Simulation summary

Nb5VMo2 (C2) by r2SCAN -> conventional cell volume 268.9 Å³, number of atoms in the cell 16, volume per atom 16.81 Å³
Ga6P5Sb (Cm) by PBEsol -> unit-cell volume (Z = 2) 514.3 Å³
NbO2F (Cc) by r2SCAN+rVV10 -> cell volume 219.4 Å³, number of formula units Z 4
CuCo2Ni (R-3m) by EAM (force field) -> volume of the unit cell (hexagonal axes) 134.8 Å³, number of atoms in the cell 12